Computed values

When two-layer pseudowollastonite (CaSiO$_3$) is calculated with HSE06, on the structure from r2SCAN, of the electrons alone, at long wavelengths, the refractive index n (HSE06) is 1.621 and the HSE06 birefringence is 0.039. Measurements on it find a refractive index of 1.611 (pseudowollastonite, at 589 nm). Measurements on CaSiO3 (wollastonite, P-1) find a size of the birefringence of 0.014 (single crystal, at 589 nm).
We ran HSE06, on the structure from r2SCAN, of the electrons alone, at long wavelengths on cubic CsTaO$_3$ [Pm-3m] and found that its refractive index n (HSE06) is 2.287 and its HSE06 birefringence is 0.000.